crystal & symmetry & method & result \\
\hline
BiSbTe3 & P2/m & PBE+D3(BJ) & unit cell volume (10 atoms) 324.5 Å³; volume per atom 32.45 Å³ \\
cubic CaTiO3 & Pm-3m & vdW-DF-cx & volume of the conventional unit cell 57.22 Å³; number of atoms in the cell 5 \\